DFT results

La2Ga2I (P-6m2) was studied in r²SCAN, where its formation energy from the elements equals -1.09 eV per atom.

Within r2SCAN+rVV10, K2LiCrF6 (Fm-3m) is found to have a formation energy from the elements of -3.24 eV per atom.

Within GGA-PBEsol, PtZnGe (P42/mmc) is found to have a formation energy from the elements of -0.39 eV per atom.

Within r2SCAN+rVV10, BiThTe (Cmcm) is found to have a formation energy from the elements of -1.07 eV per atom.

CrVO3 (R3c) was studied in r²SCAN, where its formation energy from the elements equals -2.53 eV per atom.

Within r²SCAN, a 2D sheet of RhAsI (P3m1) (1-layer slab) (remark: doubtful: it includes the strain energy of another functional's geometry) is found to have a formation energy from the elements of -0.21 eV per atom.

Within rev-vdW-DF2, Cs2GaSbBr6 (R-3) is found to have a formation energy from the elements of -1.17 eV per atom.

Within MACE-MPA-0 (machine-learned potential), ScInSnSiO7 (P1) is found to have a formation energy from the elements of -2.47 eV per atom.

Li2PtH3 (Immm) was studied in r²SCAN, where its formation energy from the elements equals -0.49 eV per atom.

Within r²SCAN, iridium triarsenide (Im-3) is found to have a formation energy from the elements of -0.49 eV per atom.

Within rev-vdW-DF2, anti-K2NiF4-type K4OBr2 is found to have a formation energy from the elements of -1.55 eV per atom.

NiSnS2Br2 (R-3m) was studied in r2SCAN+rVV10, where its formation energy from the elements equals -0.61 eV per atom.

Within LDA, NiZnNI (R3m) (remark: doubtful: it includes the strain energy of another functional's geometry) is found to have a formation energy from the elements of 0.29 eV per atom.

Within r²SCAN, KCaO3(O2)2 (C2) is found to have a formation energy from the elements of -0.97 eV per atom.

Within r²SCAN, Zr6Ni2Sn (Immm) is found to have a formation energy from the elements of -0.29 eV per atom.

Zr3Hf (Pm-3m) was studied in GGA-PBE (remark: doubtful: it includes the strain energy of another functional's geometry), where its formation energy from the elements equals 0.06 eV per atom.